First-principles data

Formula, Space group, Theory, Remark, Result
antiperovskite BiCa3N, Pm-3m, r2SCAN + SOC, "The undoped crystal's own electrons and holes change the coefficient by 10 μV/K or more up to 10¹⁸ per cm³ at 600 K and up to 10¹⁹ at 900 K, and the second set's often at heavier doping and lower temperature too. Those values hang on the gap, and on giving electrons and holes the same relaxation time. r2SCAN usually makes a gap too narrow. HSE06 gives these bands a gap of 0.63 eV", undoped conductivity over relaxation time (300 K) 0.00073 ×10¹⁸ per Ω m s; undoped conductivity over relaxation time (600 K) 0.086 ×10¹⁸ per Ω m s; undoped conductivity over relaxation time (900 K) 0.53 ×10¹⁸ per Ω m s
beta-GeN2Sr2, -, r2SCAN + SOC, "The undoped crystal's own electrons and holes change the coefficient by 10 μV/K or more up to 10²⁰ per cm³ at 300 K, up to 10²⁰ at 600 K and up to 10²⁰ at 900 K, and the second set's often at heavier doping and lower temperature too. Those values, of which some even have their sign reversed, hang on the overlap, and on giving electrons and holes the same relaxation time. r2SCAN can close a real gap. HSE06 gives these bands a gap of 0.01 eV", undoped conductivity over relaxation time (300 K) 9.1 ×10¹⁸ per Ω m s; undoped conductivity over relaxation time (600 K) 15 ×10¹⁸ per Ω m s; undoped conductivity over relaxation time (900 K) 20 ×10¹⁸ per Ω m s
Bi3O2S3, I4/mmm, r2SCAN + SOC, "The undoped crystal's own electrons and holes change the coefficient by 10 μV/K or more up to 10¹⁹ per cm³ at 300 K, up to 10²⁰ at 600 K and up to 10²¹ at 900 K, and the second set's often at heavier doping and lower temperature too. Those values, of which some even have their sign reversed, hang on the gap, and on giving electrons and holes the same relaxation time. r2SCAN usually makes a gap too narrow. HSE06 gives these bands a gap of 0.36 eV", "undoped conductivity over relaxation time (a, 300 K) 1.3 ×10¹⁸ per Ω m s; undoped conductivity over relaxation time (a, 600 K) 7.4 ×10¹⁸ per Ω m s; undoped conductivity over relaxation time (a, 900 K) 15 ×10¹⁸ per Ω m s"
AlIn2Sb3, I-4m2, HSE06 + SOC, -, undoped conductivity over relaxation time (600 K) 0.0021 ×10¹⁸ per Ω m s; undoped conductivity over relaxation time (900 K) 0.041 ×10¹⁸ per Ω m s
Sr2Ca3Sb4, P21/c, HSE06 + SOC, -, "undoped conductivity over relaxation time (best conducting, 300 K) 0.00052 ×10¹⁸ per Ω m s; undoped conductivity over relaxation time (best conducting, 600 K) 0.19 ×10¹⁸ per Ω m s; undoped conductivity over relaxation time (best conducting, 900 K) 1.6 ×10¹⁸ per Ω m s; undoped conductivity over relaxation time (second, 300 K) 0.00038 ×10¹⁸ per Ω m s; undoped conductivity over relaxation time (second, 600 K) 0.14 ×10¹⁸ per Ω m s; undoped conductivity over relaxation time (second, 900 K) 1.2 ×10¹⁸ per Ω m s"
ottemannite S3Sn2, -, HSE06 + SOC, -, "undoped conductivity over relaxation time (a, 600 K) 8e-05 ×10¹⁸ per Ω m s; undoped conductivity over relaxation time (a, 900 K) 0.0071 ×10¹⁸ per Ω m s; undoped conductivity over relaxation time (b, 600 K) 0.00011 ×10¹⁸ per Ω m s; undoped conductivity over relaxation time (b, 900 K) 0.010 ×10¹⁸ per Ω m s; undoped conductivity over relaxation time (c, 600 K) 7.8e-05 ×10¹⁸ per Ω m s; undoped conductivity over relaxation time (c, 900 K) 0.0064 ×10¹⁸ per Ω m s"
InAl2Sb3, Cc, HSE06 + SOC, -, undoped conductivity over relaxation time (900 K) 0.0021 ×10¹⁸ per Ω m s
Ge3S4Sr, Pm, HSE06 + SOC, -, "undoped conductivity over relaxation time (best conducting, 600 K) 0.00010 ×10¹⁸ per Ω m s; undoped conductivity over relaxation time (best conducting, 900 K) 0.0084 ×10¹⁸ per Ω m s; undoped conductivity over relaxation time (second, 600 K) 7.4e-05 ×10¹⁸ per Ω m s; undoped conductivity over relaxation time (second, 900 K) 0.0058 ×10¹⁸ per Ω m s; undoped conductivity over relaxation time (third, 600 K) 8.6e-06 ×10¹⁸ per Ω m s; undoped conductivity over relaxation time (third, 900 K) 0.00061 ×10¹⁸ per Ω m s"
Ag5(PO4)F2, Amm2, HSE06 + SOC, -, undoped conductivity over relaxation time (900 K) 0.0012 ×10¹⁸ per Ω m s
As2Se3, P-1, HSE06 + SOC, -, "undoped conductivity over relaxation time (best conducting, 900 K) 9.6e-05 ×10¹⁸ per Ω m s; undoped conductivity over relaxation time (second, 900 K) 5.3e-05 ×10¹⁸ per Ω m s; undoped conductivity over relaxation time (third, 900 K) 3.2e-05 ×10¹⁸ per Ω m s"
HfTe5, Cmcm, HSE06 + SOC, -, "undoped conductivity over relaxation time (a, 300 K) 1.8 ×10¹⁸ per Ω m s; undoped conductivity over relaxation time (a, 600 K) 9.1 ×10¹⁸ per Ω m s; undoped conductivity over relaxation time (a, 900 K) 22 ×10¹⁸ per Ω m s; undoped conductivity over relaxation time (b, 300 K) 0.030 ×10¹⁸ per Ω m s; undoped conductivity over relaxation time (b, 600 K) 0.14 ×10¹⁸ per Ω m s; undoped conductivity over relaxation time (b, 900 K) 0.35 ×10¹⁸ per Ω m s"
Ba2CaOSb2Sr, Immm, HSE06 + SOC, -, undoped conductivity over relaxation time (600 K) 0.0022 ×10¹⁸ per Ω m s; undoped conductivity over relaxation time (900 K) 0.044 ×10¹⁸ per Ω m s